Computed values

Formula; Space group; Case; Theory; Remark; Result
SrV2O6; Pnma; holes; HSE06 + SOC; The holes are so heavy that they may hop rather than move in bands, which the calculation assumes; "max. power factor/τ (T = 600 K) 15 ×10¹⁰ W/(m K² s); max. power factor/τ (T = 900 K) 17 ×10¹⁰ W/(m K² s)"
YTlSiS₄; P2₁/m, #11; -; r²SCAN+rVV10; -; "conduction-band density-of-states effective mass 1.6 m_e; N_C (300 K) 5e+19 cm^-3; energy of the next conduction band above the lowest one 0.22 eV; hole eff. mass 1.3 m_e; m*_DOS,h 1.8 m_e; N_v at 300 K 5.9e+19 cm^-3"
ordered Ba₂Sb₀.₅P₀.₅; P4/mmm, #123; -; r²SCAN+rVV10; -; "ħω_p (intraband, unscreened) 2.23 eV; lowest plasmon excitation energy 8.91 eV; solar absorptance of an opaque sample 72 %; luminous transmittance of a 10 nm thick film 60 %; hyperbolic bandwidth 0.00 eV; mean ε2 over 800–2500 nm (interband only, no Drude term) 3.3"
CoAl(110) bonded to polar orthorhombic hafnia-type ZrO₂(110); -; -; r²SCAN+rVV10; this method failed a lab check: a work of adhesion's change between two substrates; "W_sep 1.89 J m-2; work of adhesion (capped at twice the metal surface energy) 1.89 J m-2; contact angle (CA) 107 degrees"